DFT results

r2SCAN meta-GGA predicts that Cr2Ru5SiB2 in P4/mbm, tetragonal has a formation energy relative to the convex hull of 9 meV per atom, a crystal binding energy relative to isolated atoms of 5.91 eV per atom, a density of states at the Fermi energy of 0.55 per eV per atom, a bare electronic specific heat coefficient γ of 12.9 mJ/(mol K²) and a theoretical density of 9.20 g/cm³.
r2SCAN meta-GGA gives Ti5Co6Zn in Immm, orthorhombic a formation energy relative to the convex hull of 2 meV per atom, a crystal binding energy relative to isolated atoms of 4.81 eV per atom, a density of states at the Fermi energy of 0.33 per eV per atom, a bare electronic specific heat coefficient γ of 9.4 mJ/(mol K²) and a theoretical density of 7.03 g/cm³.
r2SCAN meta-GGA predicts that Pd9ZnIn2 in P4/mmm, tetragonal has a formation energy relative to the convex hull of 44 meV per atom, a crystal binding energy relative to isolated atoms of 4.01 eV per atom, a density of states at the Fermi energy of 0.84 per eV per atom, a bare electronic specific heat coefficient γ of 23.8 mJ/(mol K²) and a theoretical density of 11.18 g/cm³.
r2SCAN meta-GGA predicts that LaZn6 in Pnma, orthorhombic has a formation energy relative to the convex hull of 63 meV per atom, a crystal binding energy relative to isolated atoms of 2.09 eV per atom, a density of states at the Fermi energy of 0.38 per eV per atom, a bare electronic specific heat coefficient γ of 6.16 mJ/(mol K²) and a theoretical density of 7.29 g/cm³.
r2SCAN meta-GGA gives Ta5Nb4Fe in P4/mmm, tetragonal a formation energy relative to the convex hull of 38 meV per atom, a crystal binding energy relative to isolated atoms of 7.00 eV per atom, a density of states at the Fermi energy of 1.15 per eV per atom, a bare electronic specific heat coefficient γ of 27.1 mJ/(mol K²), a theoretical density of 12.76 g/cm³ and a heat of formation with spin-orbit effects included of 0.010 eV per atom.
r2SCAN meta-GGA predicts that TaTcIrAl in F-43m, cubic has a formation energy relative to the convex hull of 0.0 meV per atom, a crystal binding energy relative to isolated atoms of 7.06 eV per atom, a density of states at the Fermi energy of 0.02 per eV per atom, a bare electronic specific heat coefficient γ of 0.24 mJ/(mol K²), a theoretical density of 13.9 g/cm³ and a heat of formation with spin-orbit effects included of -0.828 eV per atom.
r2SCAN meta-GGA predicts that HfCoRhZn in F-43m has a formation energy relative to the convex hull of 40 meV per atom, a crystal binding energy relative to isolated atoms of 5.03 eV per atom, a density of states at the Fermi energy of 0.28 per eV per atom, a bare electronic specific heat coefficient γ of 2.64 mJ/(mol K²), a theoretical density of 11.7 g/cm³ and a heat of formation with spin-orbit effects included of -0.539 eV per atom.
r2SCAN meta-GGA gives SrIrPdGa2 in P4/nmm a formation energy relative to the convex hull of 19 meV per atom, a crystal binding energy relative to isolated atoms of 4.44 eV per atom, a density of states at the Fermi energy of 0.49 per eV per atom, a bare electronic specific heat coefficient γ of 5.75 mJ/(mol K²), a theoretical density of 9.00 g/cm³ and a heat of formation with spin-orbit effects included of -0.689 eV per atom.
r2SCAN meta-GGA predicts that Ti2FeGe2 in C2/m, monoclinic has a formation energy relative to the convex hull of 102 meV per atom, a crystal binding energy relative to isolated atoms of 4.83 eV per atom, a density of states at the Fermi energy of 0.49 per eV per atom, a bare electronic specific heat coefficient γ of 5.75 mJ/(mol K²) and a theoretical density of 6.51 g/cm³.
r2SCAN meta-GGA gives TaPdSi in Pnma, orthorhombic a formation energy relative to the convex hull of 35 meV per atom, a crystal binding energy relative to isolated atoms of 6.20 eV per atom, a density of states at the Fermi energy of 0.52 per eV per atom, a bare electronic specific heat coefficient γ of 3.66 mJ/(mol K²), a theoretical density of 11.7 g/cm³ and a heat of formation with spin-orbit effects included of -0.625 eV per atom.
r2SCAN meta-GGA predicts that rock-salt TmAs in Fm-3m has a formation energy relative to the convex hull of 0.0 meV per atom, a density of states at the Fermi energy of 0.08 per eV per atom, a bare electronic specific heat coefficient γ of 0.38 mJ/(mol K²) and a theoretical density of 8.66 g/cm³.
r2SCAN meta-GGA predicts that LaNi3As2 in C2/m, monoclinic has a formation energy relative to the convex hull of 65 meV per atom, a crystal binding energy relative to isolated atoms of 4.65 eV per atom, a density of states at the Fermi energy of 0.80 per eV per atom, a bare electronic specific heat coefficient γ of 11.28 mJ/(mol K²) and a theoretical density of 7.95 g/cm³.